DFT results

| crystal | symmetry | functional | remark | magnetic moment [μB/formula unit] |
|---|---|---|---|---|
| WBeC2 | I-42d | r2SCAN meta-GGA | - | 0.00 |
| FeCr2S4 | Fd-3m | optB86b-vdW | not the ground state | 9.17 |
| TiV3O8 | Cc, No. 9 | r2SCAN+U | - | 3.0 |
| Ti5Rh6Al | Immm, No. 71 | r2SCAN meta-GGA | - | 0.00 |
| CaCuBi | P63/mmc, No. 194 | r2SCAN meta-GGA | - | 0.00 |
| NaMn2O4 | P-1 | r2SCAN+U | - | 0.00 |
| Ti2CrN3 | P-3m1, No. 164 | GGA-PBE | another spin order may be lower | 2.19 |
| RhHg | Pm-3m, No. 221 | r2SCAN meta-GGA | - | 0.00 |